First-principles data

| Formula | Symmetry | Method | Remark | Result |
|---|---|---|---|---|
| Ag3MoO3F3 | R3 | DFT (r2SCAN) | signs depend on the cell's orientation | piezo constant e11 0.02 C m⁻²; piezo constant e14 0.14 C m⁻²; piezo constant e15 -0.19 C m⁻²; piezo constant e22 -0.07 C m⁻²; piezo constant e31 -0.29 C m⁻²; piezo constant e33 0.19 C m⁻² |
| Cd4TeSeS2 | I-42m | r2SCAN+rVV10 and r2SCAN | signs depend on the cell's orientation | piezo constant e14 0.22 C m⁻²; piezo constant e36 0.23 C m⁻² |
| NiCr2TiO6 | R3 | r2SCAN+U and HSE06 | signs depend on the cell's orientation | piezo constant e11 0.09 C m⁻²; piezo constant e14 0.24 C m⁻²; piezo constant e15 -0.66 C m⁻²; piezo constant e22 -0.28 C m⁻²; piezo constant e31 -0.30 C m⁻²; piezo constant e33 -0.19 C m⁻² |
| MgGa2Te2Se2 | C2 | r2SCAN+rVV10 and r2SCAN | signs depend on the cell's orientation | piezo constant e34 0.06 C m⁻²; piezo constant e36 0.00 C m⁻² |
| NaGe2N3 | Cmc21 | DFT (r2SCAN) | signs depend on the cell's orientation | piezo constant e15 0.42 C m⁻²; piezo constant e24 0.04 C m⁻²; piezo constant e31 0.41 C m⁻²; piezo constant e32 0.14 C m⁻²; piezo constant e33 -0.57 C m⁻² |
| CdGaSbTe | R3m | r2SCAN+rVV10 and r2SCAN | signs depend on the cell's orientation | piezo constant e15 0.08 C m⁻²; piezo constant e22 0.08 C m⁻²; piezo constant e31 -0.05 C m⁻²; piezo constant e33 -0.08 C m⁻² |
| Rb2Li5B7O14 | Ama2 | DFT (r2SCAN) | signs depend on the cell's orientation | piezo constant e15 -0.12 C m⁻²; piezo constant e24 -0.01 C m⁻²; piezo constant e31 -0.06 C m⁻²; piezo constant e32 -0.08 C m⁻²; piezo constant e33 0.51 C m⁻² |
| CdZn3O4 | Pmn21 | DFT (r2SCAN) | signs depend on the cell's orientation | piezo constant e15 0.53 C m⁻²; piezo constant e24 0.54 C m⁻²; piezo constant e31 0.65 C m⁻²; piezo constant e32 0.66 C m⁻²; piezo constant e33 -1.35 C m⁻² |
| Lu3Y5O12 | P1 | DFT (r2SCAN) | signs depend on the cell's orientation | piezo constant e11 0.01 C m⁻²; piezo constant e12 -0.01 C m⁻²; piezo constant e13 0.00 C m⁻²; piezo constant e14 0.00 C m⁻²; piezo constant e15 0.00 C m⁻²; piezo constant e16 0.00 C m⁻² |
| Bi2ZnPdO6 | R3 | DFT (r2SCAN) | signs depend on the cell's orientation | piezo constant e11 -0.42 C m⁻²; piezo constant e14 -0.06 C m⁻²; piezo constant e15 2.01 C m⁻²; piezo constant e22 1.44 C m⁻²; piezo constant e31 1.82 C m⁻²; piezo constant e33 2.59 C m⁻² |
| YInSeS | P-6m2 | r2SCAN+rVV10 and r2SCAN | signs depend on the cell's orientation | piezo constant e22 -0.15 C m⁻² |
| AgZn2InS4 | I-42m | DFT (r2SCAN) | signs depend on the cell's orientation | piezo constant e14 -0.21 C m⁻²; piezo constant e36 -0.17 C m⁻² |
| ZnFeSn2O6 | P1 | r2SCAN+U and HSE06 | signs depend on the cell's orientation | piezo constant e21 0.02 C m⁻²; piezo constant e22 0.08 C m⁻²; piezo constant e23 0.04 C m⁻²; piezo constant e24 -0.51 C m⁻²; piezo constant e25 -0.15 C m⁻²; piezo constant e26 -0.07 C m⁻² |
| Ca4Mn3O3(BO3)3(CO3) | P63 | r2SCAN+U and HSE06 | signs depend on the cell's orientation | piezo constant e14 -0.03 C m⁻²; piezo constant e15 -0.07 C m⁻²; piezo constant e31 -0.25 C m⁻²; piezo constant e33 -0.32 C m⁻² |
| Ba2Ca2BiPO | I4mm | r2SCAN+rVV10 and r2SCAN | signs depend on the cell's orientation | piezo constant e15 0.03 C m⁻²; piezo constant e31 -0.28 C m⁻²; piezo constant e33 0.42 C m⁻² |
| Na2ZnSi2O6 | Fdd2 | DFT (r2SCAN) | signs depend on the cell's orientation | piezo constant e15 -0.29 C m⁻²; piezo constant e24 0.43 C m⁻²; piezo constant e31 -0.30 C m⁻²; piezo constant e32 0.96 C m⁻²; piezo constant e33 0.28 C m⁻² |
| Nd4FeOS6 | P63mc | r2SCAN and HSE06 | signs depend on the cell's orientation | piezo constant e15 -0.45 C m⁻²; piezo constant e31 -0.14 C m⁻²; piezo constant e33 -0.44 C m⁻² |
| Ti3GeO8 | C222 | DFT (r2SCAN) | signs depend on the cell's orientation | piezo constant e14 0.01 C m⁻²; piezo constant e25 0.60 C m⁻²; piezo constant e36 0.18 C m⁻² |
| BiGaTeO6 | P312 | DFT (r2SCAN) | signs depend on the cell's orientation | piezo constant e14 -0.14 C m⁻²; piezo constant e22 0.43 C m⁻² |
| Sr2P7I | P213 | r2SCAN+rVV10 and r2SCAN | signs depend on the cell's orientation | piezo constant e14 0.25 C m⁻² |
| Ca2MoO5 | C2 | DFT (r2SCAN) | signs depend on the cell's orientation | piezo constant e34 -0.01 C m⁻²; piezo constant e36 -0.06 C m⁻² |
| CoGa2S4 | I-4 | r2SCAN and PBEsol+U | signs depend on the cell's orientation | piezo constant e14 0.00 C m⁻²; piezo constant e15 0.09 C m⁻²; piezo constant e31 0.04 C m⁻²; piezo constant e36 -0.05 C m⁻² |
| Ag2Bi2Al2S3Cl8 | P-62c | r2SCAN+rVV10 and r2SCAN | signs depend on the cell's orientation | piezo constant e11 0.08 C m⁻² |
| SiO2 | Cc | DFT (r2SCAN) | signs depend on the cell's orientation | piezo constant e11 0.10 C m⁻²; piezo constant e12 -0.13 C m⁻²; piezo constant e13 -0.03 C m⁻²; piezo constant e15 0.07 C m⁻²; piezo constant e24 -0.06 C m⁻²; piezo constant e26 -0.13 C m⁻² |